Crystal; Space group; Functional; Result
ZrAl3; R-3m; MS-B86bl; unit cell volume (hexagonal axes, 12 atoms) 207.2 Å³
intermetallic SrMg2Ag2; No. 139; MS-PBEl; "unit cell volume 253.6 Å³; number of atoms in the cell 10"